DFT results

- H8Si9C4O15F6 (space group P1): r2SCAN total spin moment 0.00 μB/formula unit
- Ti₄NbCo (space group #123): mBEEF magnetic moment 0.56 μB/formula unit
- fluorite-type ScH₂ (space group #225): r2SCAN total spin moment per formula unit 0.00 μB
- Na₂Al₂O(BO₃)₂ (space group #164): HSE06 total magnetic moment 0.00 μB/formula unit
- Hf7N8 (space group Fm-3m): r2SCAN total magnetic moment 0.00 μB/formula unit
- Y₆Au₂Se (space group #14): r2SCAN net moment per formula unit 1.45 μB
- Fe₂Ni₉Zn (space group #123): r2SCAN total magnetic moment per formula unit 11.72 μB
- BaAg₈Cd₃Zn₁₂Ga₈S₃₂ (space group #1): r2SCANh total magnetic moment 0.00 μB/formula unit
- ZrCoIrZn (space group #216): r2SCAN total magnetic moment per formula unit 0.00 Bohr magnetons
- ZrCoSi (space group #189): PBEsol magnetic moment per formula unit 0.00 μB
- Sr₃GaN₃ (space group #176): r2SCAN total magnetic moment per formula unit 0.00 μB
- YBeI (space group #164): PBE total magnetic moment per formula unit 0.20 μB